Computed values

MgCo4Ga11 (#10) / DFT (r2SCAN) / (ρλ)_max (worst transport axis) 74.4 ×10⁻¹⁶ Ω m²
Ca2Cu4AuGe3 (#115) / DFT (r2SCAN) / (ρλ)_max (worst transport axis) 23.4 ×10⁻¹⁶ Ω m²